formula, symmetry, system, functional, remark, result, expt.
NaSm2CuS4, Cmcm, -, DFT-r2SCAN, 4f levels left out, energy above the convex hull 19 meV per atom; density ρ 4.70 g/cc, -
cerium indium sulfide (CeIn3S6), P21/m, -, DFT-r2SCAN, -, energy above the convex hull 28 meV per atom; cohesive energy per atom 4.05 eV/atom; density ρ 5.01 g/cc, "CeIn3S6 (orthorhombic, Pbam): density = 4.38 g/cm³ (directly measured density)"
europium ytterbium iodide (EuYbI4), P2/m, -, DFT-HSE06, -, "calculated smallest direct band-gap energy Eg,dir 2.81 eV", -
DyAl3, P63/mmc, -, DFT-r2SCAN, -, E_f -0.47 eV/atom, -
AlCdSbTe, R3m, -, DFT-HSE06, -, "calculated smallest direct band-gap energy Eg,dir 1.78 eV", -
Sc-Ni-Au compound Sc2NiAu, P4/mmm, -, DFT-r2SCAN, "metallic, and in good metals electrons carry most of the heat", ratio of bulk to shear moduli (K/G) 2.94; vl 4.53 km s⁻¹; speed of sound (transverse waves) 2.19 km s⁻¹; average sound velocity 2.46 km s⁻¹; Debye temperature θD 283 K; lower limit of lattice thermal conductivity 0.74 W/(m K), -
Cl2PuRbTe, Cmcm, -, r²SCAN+rVV10, -, mean atomic volume 34.3 A^3/atom, -
cobalt rhenium sulfide (CoReS4), Cmmm, -, DFT-PBEsol, -, mean atomic volume 16.2 A^3/atom, -
calcium ruthenium osmium oxide (Ca2RuOsO6), P21/m, -, DFT-r2SCAN, -, electronic density of states N(EF) with SO coupling 0.16 per eV per atom; cohesive energy per atom with spin-orbit coupling (SOC) 5.55 eV/atom, -
Ti-Ni compound Ti2Ni, Cmcm, -, DFT-HSE06, -, density of states within about 0.4 eV of the Fermi energy 0.588 states/eV per atom, -
LaCo2AsN, Cmcm, "(100) surface, 3.7 Å film", WC, doubtful, WF 3.15 eV, -
B2Ba2MgO6, R-3m, T = 300 K, DFT-r2SCAN, -, phonon frequency below which 50% of the heat is carried for a grain size of 100 nm 84 cm⁻¹; phonon frequency below which 90% of the heat is carried for a grain size of 100 nm 272 cm⁻¹, -
B2Ge2O5, P1, -, DFT-r2SCAN, signs depend on the cell's orientation, piezoelectric stress coefficient e11 -0.04 C/m²; piezoelectric stress coefficient e12 -0.04 C/m²; piezoelectric stress coefficient e13 -0.49 C/m²; piezoelectric stress coefficient e14 -0.11 C/m²; piezoelectric stress coefficient e15 -0.21 C/m²; piezoelectric stress coefficient e16 0.06 C/m², -
In0.0625Al0.4375Ga0.5As/In0.625Al0.25Ga0.125P heterostructure on InP(001), -, -, HSE06 with spin–orbit coupling, -, CBO (In0.625Al0.25Ga0.125P relative to In0.0625Al0.4375Ga0.5As) 0.0415 eV; VBO (In0.0625Al0.4375Ga0.5As relative to In0.625Al0.25Ga0.125P) 0.365 eV; calculated Eg(In0.0625Al0.4375Ga0.5As) 1.32 eV; calculated Eg(In0.625Al0.25Ga0.125P) 1.73 eV, -
lithium manganese vanadium fluoride (LiMnVF6), P321, T = 300 K, r²SCAN+U, -, phonon thermal conductivity along the a axis 3.0 W/(m K); lattice thermal conductivity κl in the b direction 3.0 W/(m K); κph ∥ c 3.8 W/(m K), -
Al3H4NiO8, P-1, "double counting: following, kelvin: 600", "PBEsol+DMFT at 600 K, paramagnetic", -, gap in the paramagnetic DMFT spectral function 0.9 eV; maximum persistent local magnetic moment along one axis in the paramagnetic state (DMFT) 1.00 Bohr magnetons; largest unscreened (instantaneous) local moment along one axis within DMFT 1.34 Bohr magnetons, -